First-principles data

cubic NiAl(110)/tetragonal BaNb7O9(001) interface by r²SCAN+rVV10 => work of interfacial separation 1.47 J/m2, d_min (film–substrate) 2.13 Å, contact potential difference Φ(NiAl) − Φ(BaNb7O9) 1.84 eV
orthorhombic AuSn4(001)/α-W(110) interface, lattice match 3 by r²SCAN+rVV10 => work of interfacial separation 2.72 J/m2, d_min (film–substrate) 2.69 Å, contact potential difference Φ(AuSn4) − Φ(W) -0.708 eV
cubic TiN(100)/rhombohedral B6As(10-11) interface by r²SCAN+rVV10 (remark: this method failed a lab check: work of separation) => work of interfacial separation 1.50 J/m2
C11b TaNi2(001)/chalcopyrite-type CuPN2(101) interface by r²SCAN+rVV10 (remark: this method failed a lab check: work of separation) => work of interfacial separation 3.47 J/m2
tetragonal TiAl3(101)/high-temperature BaSiO3(001) interface by r²SCAN+rVV10 (remark: this method failed a lab check: work of separation) => work of interfacial separation 1.03 J/m2
C2/c Ta2O5(111) on P-3m1 Ho2O2Se(0001) by r²SCAN+rVV10 => work of interfacial separation 1.90 J/m2, d_min (film–substrate) 2.01 Å, dipole-induced potential shift at the interface 0.74 eV
ε-Cu15Si4(110)/ReO3-type ScF3(110) interface by r²SCAN+rVV10 (remark: this method failed a lab check: work of separation) => work of interfacial separation 0.49 J/m2
tetragonal CsN3(112)/tetragonal MgF2(100) interface by r²SCAN+rVV10 => work of interfacial separation 0.569 J/m2, d_min (film–substrate) 2.19 Å, dipole-induced potential shift at the interface -2.18 eV
P-43m Cu3NbSe4(110) on P42/mnm SnO2(100) by r²SCAN+rVV10 => work of interfacial separation 0.767 J/m2, d_min (film–substrate) 1.91 Å
Ia-3 Gd2O3(110) on Fm-3m NaCl(110) by r²SCAN+rVV10 => work of interfacial separation 0.963 J/m2, d_min (film–substrate) 2.21 Å, dipole-induced potential shift at the interface -1.63 eV
P63/mmc Cr2AlC(10-10) on Fm-3m PbS(100) by r²SCAN+rVV10 (remark: this method failed a lab check: work of separation) => work of interfacial separation 0.92 J/m2
CuZn(110) on Sr-ended SrVO3(001) (cubic perovskite structure) by r²SCAN+rVV10 => work of separation (WoS) 0.99 J/m2, work of adhesion (capped at twice the metal surface energy) 0.99 J/m2, Young–Dupré contact angle 113 °
cubic SrTiO3(100)/cubic BN(100) interface by r²SCAN+rVV10 => work of interfacial separation 3.03 J/m2, d_min (film–substrate) 1.37 Å, dipole-induced potential shift at the interface -0.67 eV
P63/mmc Ti2AlN(0001) on P42/mnm MgSb2O6(101) by r²SCAN+rVV10 (remark: this method failed a lab check: work of separation) => work of interfacial separation 5.46 J/m2
Nb(110) on KBr(001) by r²SCAN+rVV10 (remark: this method failed a lab check: a work of adhesion's change between two substrates) => work of separation (WoS) 0.46 J/m2, work of adhesion (capped at twice the metal surface energy) 0.46 J/m2, Young–Dupré contact angle 145 °
Pu2C3-type Y2C3(100)/TaN(10-10) (P-6m2) interface by r²SCAN+rVV10 => work of interfacial separation 1.81 J/m2, d_min (film–substrate) 2.31 Å, contact potential difference Φ(Y2C3) − Φ(TaN) -2.50 eV